* Sc6ZnSe5 (space group C2/m), (010) surface, 11.4 Å film: HSE06 density of states within about 0.2 eV of the Fermi level 0.377 states/eV per atom